Task: estimate the r2SCAN meta-GGA result for ZrTiC in C2/m.
Answer: red-green coordinate a* minus yellow-blue coordinate b* -3.3

Q: What does r2SCAN+rVV10 give for BaCu2Sn2 in C2/m?
A: The red-green coordinate a* minus yellow-blue coordinate b* is -4.9.